Computed values

compound & symmetry & system & functional & remark & result \\
\hline
tetragonal Pd4Sn3 & I4/mmm & - & DFT-r2SCAN & - & Pd 4d partial density of states at the Fermi level per eV per Pd atom 0.22; Sn 5s partial density of states at the Fermi level per eV per Sn atom 0.12; Sn 5p partial density of states at the Fermi level per eV per Sn atom 0.30 \\
orthorhombic FeSn3Y & Cmmm & - & DFT-r2SCAN & - & bare plasma frequency ωpl 2.07 eV; rms band velocity at the Fermi level 2.92 ×10⁵ m/s; product of electrical resistivity ρ and carrier mean free path λ 36.0 ×10⁻¹⁶ Ω m²; minimum plasma energy ħω_p 1.29 eV; maximum plasma frequency 2.67 eV; resistivity scaling figure of merit ρλ for the best axis 21.6 ×10⁻¹⁶ Ω m² \\
tetragonal ordered In0.5Al0.5P & P-4m2 & bands: hse06, direction: fastest, kelvin: 300, field: 100, length: 50, mass: 0.22 & ensemble Monte Carlo (on r2SCAN's valleys corrected by HSE06, with an input set by hand) & with an input chosen by hand & Monte Carlo electron mobility along the field 560 cm²/Vs \\
tetragonal Nd4Ni3O8 & I4/mmm & (101) facet, terminated by a half-occupied layer of O, with Nd, O, Nd, O and NiO beneath & r2SCAN+U & 4f levels left out & isotropic part of the surface stress tensor (positive for tension) 1.6 N/m \\
triclinic C14H18N4O12Zn & P-1 & - & DFT-HSE06 & - & computed band gap 3.83 eV \\
ζ-Mn2N & - & dilute B-for-N substitution (BN) & DFT-r2SCAN & - & solution energy referenced to the solute chemical potential at saturation 1.58 eV; volume change 0.4 Å³ per solute atom; magnetic moment of the solute atom 0.1 μB \\
rhombohedral BiScTe3 & R3m & - & r2SCAN+rVV10 & - & ΔE_hull 23 meV per atom; cohesive energy per atom 3.69 eV atom⁻¹; D_calc 6.55 g/cm³; formation enthalpy with spin-orbit coupling -0.792 eV atom⁻¹ \\
rhombohedral Co7Mo6 & R-3m & - & DFT-r2SCAN & - & D_calc 9.84 g/cm³; formation energy ΔEcp relative to the most competing phases 83 meV per atom; cohesive energy per atom 5.06 eV atom⁻¹; density of states at the Fermi level 0.86 per eV per atom \\